Computed values

ordered Mg₀.₂Cd₀.₈Se (R3m), biaxial ε∥ = +1.2%, (0001) plane / LDA (remark: doubtful: the cell isn't fully relaxed) / mean atomic volume: 27.6 Å^3/atom
InTeS (Cmcm) / r²SCAN+rVV10 / product of resistivity and electron mean free path along the least favourable axis: 451 ×10⁻¹⁶ Ω m²
FrGdSe₄ (P4/nbm) / r²SCAN+rVV10 shifted to the HSE06 gap / ordinary index no at 589 nm (E ⊥ c): 3.11 / refractive index along the c axis at 589 nm: 2.43
Sc₃MgNi₄ (R3̄m) / r2SCAN / 3d-projected electron count per Sc site in the occupied bands: 2.0 / EF-referenced center of mass of the occupied Sc 3d partial DOS: -2.16 eV / 3d-projected electron count per Ni site in the occupied bands: 8.9 / EF-referenced center of mass of the occupied Ni 3d partial DOS: -1.98 eV
Na₆Ge₂S₇ (C2/c), conduction electrons / r²SCAN with spin–orbit coupling / Seebeck coefficient (1e+18 cm⁻³ doping, 300 K): -391 μV/K / Seebeck coefficient (1e+19 cm⁻³ doping, 300 K): -201 μV/K / Seebeck coefficient (1e+20 cm⁻³ doping, 300 K): -57 μV/K
A15 V₃Pt (Pm3̄n), uniaxially strained by -3% along [111] / PBEsol / N(E) within ~0.2 eV of EF: 1.400 states/eV per atom / ΔE vs. the undeformed cell: 9.152 meV/atom / uniaxial normal stress (compression negative): -7.254 GPa
Ta₄Ir₅Ga (Pmmm) / r2SCAN / Bader volume averaged over Ta sites: 12.6 Å3 / Bader volume averaged over Ir sites: 18.7 Å3 / Bader volume averaged over Ga sites: 11.5 Å3
Ag2MgSiTe4 (I-42m), holes / HSE06 with spin–orbit coupling / maximum PF/τ at 300 K with a Seebeck coefficient of at least 100 μV/K in magnitude: 5.4 ×10¹⁰ W/(m K² s) / maximum PF/τ at 600 K with a Seebeck coefficient of at least 100 μV/K in magnitude: 26 ×10¹⁰ W/(m K² s)
Ba₉Ni₄Sn₅O₂₇ (Cm) / r2SCAN / density: 6.49 g/cm3 / decomposition energy (negative if stable): 34 meV/atom / cohesive energy: 5.09 eV per atom
2H-TaSe2 (P63/mmc), -0.8% uniaxial strain along [1-100] / HSE06+D3(BJ) (remark: without LO-TO splitting) / top zone-centre optical mode: 287 cm-1
Li₃CuO₃ (P4₂/mnm) / r²SCAN+U / density: 3.29 g/cm3 / decomposition energy (negative if stable): -32 meV/atom; vs experiment: density = 3.17 g/cm³ (Li3AuO3 type, powder)
Sr₂CuO₂Br (R3̄m), cerium-for-strontium substitution / DD-RSH-CAM (remark: further charges may be stable) / trap level Et − Ev (2+/+): 0.80 eV / trap depth Ec − Et (2+/+): 4.71 eV / trap level Et − Ev (+/0): 4.42 eV / trap depth Ec − Et (+/0): 1.10 eV